* Ni$_3$GeTe$_2$, sheet, two layers, turned 180°, Te over Te: PBEsol+DMFT γ 8.298 mJ/(mol K²)
* lanthanum iridium zinc germanide La$_2$IrZn$_3$Ge$_4$ [P$\bar{4}$m2]: DFT-r2SCAN energy above the convex hull 97 meV/atom, cohesive energy 4.05 eV atom⁻¹, DOS(E$_F$) 0.45 per eV per atom, bare electronic specific heat coefficient γ 10.6 mJ/(mol K²), ρ 8.19 g/cm³, formation energy with SOC -0.557 eV atom⁻¹
* iron ruthenium silicide FeRuSi$_2$ [P4/mmm]: DFT-r2SCAN energy above the convex hull 60 meV/atom, cohesive energy 5.49 eV atom⁻¹, DOS(E$_F$) 0.18 per eV per atom, bare electronic specific heat coefficient γ 1.72 mJ/(mol K²), ρ 7.79 g/cm³
* non-crystalline Co-P (19 at.% P, balance Co): DFT-r2SCAN (remark: a learned potential made the glass; some cells are partly ordered) S$_{vib}$ at room temperature 3.39 k_B per atom, E$_{ZPE}$ 40.3 meV/atom
* Ga2Al2Sn [I4/mmm]: DFT-r2SCAN energy above the convex hull 131 meV/atom, cohesive energy 3.09 eV atom⁻¹, DOS(E$_F$) 0.31 per eV per atom, bare electronic specific heat coefficient γ 3.65 mJ/(mol K²), ρ 5.22 g/cm³, formation energy with SOC 0.134 eV atom⁻¹
* europium chloride EuCl$_3$ [P2$_1$/m]: r2SCAN+rVV10 isochoric molar heat capacity at 50 K 31.6 J/(mol K), isochoric molar heat capacity at 100 K 67.6 J/(mol K), isochoric molar heat capacity at 200 K 89.6 J/(mol K), isochoric molar heat capacity at 298 K 94.8 J/(mol K), isochoric molar heat capacity at 600 K 98.4 J/(mol K), isochoric molar heat capacity at 1000 K 99.2 J/(mol K); vs expt.: EuCl3 (P63/m): heat capacity = 25.57 cal/(mol K) (298.15 K, adiabatic calorimetry)
* glassy tin germanium zinc aluminum oxide (Ge/(Sn+Ge+Zn+Al) = 0.18, Zn/(Sn+Ge+Zn+Al) = 0.09, Al/(Sn+Ge+Zn+Al) = 0.06): r2SCAN+rVV10 (remark: a learned potential made the glass) S$_{vib}$ at room temperature 2.29 k_B per atom, E$_{ZPE}$ 71.4 meV/atom
* intermetallic YRhIn [Pnma]: DFT-r2SCAN energy above the convex hull 0.0 meV/atom, cohesive energy 4.83 eV atom⁻¹, DOS(E$_F$) 0.51 per eV per atom, bare electronic specific heat coefficient γ 3.57 mJ/(mol K²), ρ 8.03 g/cm³
* intermetallic V$_3$Zn$_6$Al$_2$Ga [C2/m], -2.25% biaxial strain in the (001) plane, other dimensions held: PBEsol+DMFT γ 12.82 mJ/(mol K²)
* AgAsO$_3$ [R$\bar{3}$]: r2SCAN, harmonic, at constant volume constant-volume heat capacity at 298 K (r2SCAN, harmonic approximation) 92.5 J/(mol K)
* Y4CoIn3 [P4/mmm]: DFT-r2SCAN energy above the convex hull 16 meV/atom, cohesive energy 4.06 eV atom⁻¹, DOS(E$_F$) 0.36 per eV per atom, bare electronic specific heat coefficient γ 6.80 mJ/(mol K²), ρ 6.35 g/cm³
* intermetallic Hf$_2$TaGa$_2$ [P4/mbm]: DFT-r2SCAN energy above the convex hull 56 meV/atom, cohesive energy 5.74 eV atom⁻¹, DOS(E$_F$) 0.64 per eV per atom, bare electronic specific heat coefficient γ 7.55 mJ/(mol K²), ρ 12.38 g/cm³, formation energy with SOC -0.472 eV atom⁻¹
* tantalum nickel silicide Ta$_7$NiSi$_4$ [Amm2]: a learned potential, harmonic, at constant volume, without any electrons' part, on a structure that the potential relaxed and DFT didn't MLIP harmonic C$_V$(298 K) 268 J/(mol K)
* titanium niobium aluminum boride Ti$_2$NbAlB$_8$ [P6/mmm]: DFT-r2SCAN energy above the convex hull 34 meV/atom, cohesive energy 6.48 eV atom⁻¹, DOS(E$_F$) 0.22 per eV per atom, bare electronic specific heat coefficient γ 6.2 mJ/(mol K²), ρ 4.80 g/cm³
* potassium palladium arsenide K$_2$Pd$_3$As [R$\bar{3}$m]: DFT-r2SCAN energy above the convex hull 0.0 meV/atom, cohesive energy 3.15 eV atom⁻¹, DOS(E$_F$) 0.23 per eV per atom, bare electronic specific heat coefficient γ 3.18 mJ/(mol K²), ρ 6.64 g/cm³
* Sc$_2$AsO$_2$ [I4/mmm]: DFT-r2SCAN energy above the convex hull 193 meV/atom, cohesive energy 6.12 eV atom⁻¹, DOS(E$_F$) 0.13 per eV per atom, bare electronic specific heat coefficient γ 1.50 mJ/(mol K²), ρ 4.31 g/cm³